| Crystal | Symmetry | Theory | Result |
|---|---|---|---|
| AgHg₂BSe₄ | I-4, No. 82 | DFT-r2SCAN | unit cell volume 386.3 Å³; number of formula units Z 2; volume per atom 24.14 Å³ |
| Sb₂Se₂S | R-3m, No. 166 | rVV10 | unit cell volume (hexagonal axes, 15 atoms) 408.2 Å³ |
| alpha-Fe | - | DFT-r2SCAN | unit cell volume 23.40 Å³; number of atoms in the cell 2 |
| Tl₂V₂Cl₅F | P4/mmm, No. 123 | r2SCAN+U | unit cell volume (10 atoms) 229.6 Å³ |